Calculated properties

Crystal, Space group, System, Theory, Result
Al4PdPt3Sr2, #115, -, DFT (r2SCAN), plasma energy ħω_p 4.58 eV; rms electron group velocity at EF 5.91 ×10⁵ m/s; bulk resistivity × electron mean free path 14.5 ×10⁻¹⁶ Ω m²; smallest intraband plasma frequency 3.38 eV; largest principal value of ωp 5.08 eV; ρλ product along the best axis 11.4 ×10⁻¹⁶ Ω m²
Bi2O10Te2W, #15, "N-for-O substitution, frac. coords [0.22, -0.0, 0.45], Wyckoff symbol 8f", hybrid DFT (HSE06), transition level ε(+3/+2) measured from the VBM 0.54 eV; transition level ε(+3/+2) measured down from the CBM 3.37 eV
Na4O5Sb, #79, -, DFT (r2SCAN), total magnetic moment per atom 0.10 μ_B/atom
Ir2SrTiZr, #119, -, DFT (r2SCAN), G 28.4 GPa; Young's modulus of elasticity 79.0 GPa; Poisson's coefficient ν 0.39; D_calc 9.36 g/cc; bulk modulus (K) 121 GPa; universal elastic anisotropy index 1.4
CoIrLaO6, #149, -, GW (G0W0@r2SCAN), spectral weight of the quasiparticle peak at the VBM 0.63; quasiparticle renormalization factor Z at the CBM 0.66
Al3IrTi2, #194, -, DFT (r2SCAN), R at λ = 450 nm 47 %; R at λ = 550 nm 54 %; R at λ = 633 nm 59 %; R at λ = 650 nm 58 %
BiHgP, #156, -, DFT (PBEsol), volume per atom 24.8 Å³/atom
AlB2O6Sb, #5, -, rev-vdW-DF2, D_calc 3.41 g/cc; decomposition energy (negative if stable) 25 meV/atom
Mo5Nb, #65, lattice parameters set to VMo5 values, optB88-vdW, density of states within about 0.2 eV of the Fermi energy 0.532 states/eV per atom
LaS6SbTi, #2, -, r2SCAN+rVV10, volume per atom 23.0 Å³/atom
CoMgRuSi, #216, "(110) surface plane, 8.2 Å thick film", BEEF-vdW, density of states within about 0.2 eV of the Fermi energy 0.903 states/eV per atom
LiO5S2Ti2Y2, #71, -, DFT (r2SCAN), T_vis of a 10 nm film 93 %; spectral width of the indefinite-permittivity range 0.50 eV; ⟨ε2^inter⟩ (800–2500 nm) 2.8
AgCuSiTe4Zn, #82, vacant Ag site, r2SCAN+rVV10 with HSE06 band edges, transition level ε(0/−1) measured from the VBM 0.04 eV; transition level ε(0/−1) measured down from the CBM 0.94 eV
C16H20Mo6N6NiO22, #2, -, r2SCAN+rVV10, net magnetization 0.032 T
Cl6K2V, #58, -, r2SCAN+U+rVV10, NV (300 K) 8.6e+19 per cm³; spacing between the uppermost valence band and the next one of like spin 0.11 eV; energy distance to the opposite-spin VBM 0.38 eV
Ga2O7Si2, #14, H in an interstitial position, DD-RSH-CAM, transition level ε(+1/−1) measured from the VBM 6.37 eV; transition level ε(+1/−1) measured down from the CBM 1.66 eV
Cs2RbAg3P2, R-3m, -, r2SCAN with spin–orbit coupling, valence-band spin splitting 0.00 meV; coefficient α of the SOC-induced valence-band spin splitting 0.00 eV Å; energy separation of the spin-split conduction bands 0.00 meV; SOC-induced spin-splitting parameter α (conduction band) 0.00 eV Å
CrMoN4W2, #174, -, PET-OMat-S (machine-learned potential), shear modulus (VRH average) 191.2 GPa; Young's modulus (Voigt–Reuss–Hill average) 485.4 GPa; maximum zone-centre vibrational frequency of the computational cell 634.4 cm⁻¹; relative energy E_rel (reference: P-6m2 ordering) -7.782 meV/atom; Poisson's ratio (Voigt–Reuss–Hill average) 0.269; longitudinal wave speed cL in a polycrystal 7.038 km/s
Cs2AgCl5, I4mm, -, r2SCAN+rVV10, avg. Bader vol. (Cs) 36.4 Å^3; avg. Bader vol. (Ag) 17.4 Å^3; avg. Bader vol. (Cl) 30.5 Å^3
Ba5(BO3)3F, Pnma, -, r2SCAN shifted to the HSE06 gap, absorption threshold for vertical transitions at α = 1 μm⁻¹ 6.31 eV; calculated blueshift of the absorption onset from the bandgap 0.63 eV; absorption threshold for vertical transitions at α = 10 μm⁻¹ 7.03 eV; 589 nm absorption coefficient due to k-conserving transitions 0.00 per μm; photovoltaic efficiency limit of a 0.5 μm film from direct optical transitions 0.0 %
NaRb2Se4V, #70, -, r2SCAN+rVV10, average electron effective mass 2.60 mₑ
AuGaS2, #166, at T = 600 K, DFT (r2SCAN), cutoff frequency for 50% of the phonon heat transport in 100 nm grains 68 cm⁻¹; cutoff frequency for 90% of the phonon heat transport in 100 nm grains 199 cm⁻¹
C3H6ClN3O4, #36, -, GW (G0W0@r2SCAN), calculated electronic band gap 6.15 eV
CoMnO3, C2/m, -, r2SCAN+U shifted to the HSE06 gap, refractive index at 589 nm in a direction 8° from the a axis 2.87; refractive index for 589 nm light polarised parallel to the b-axis 3.13; refractive index at 589 nm nearly normal to the ab plane 3.26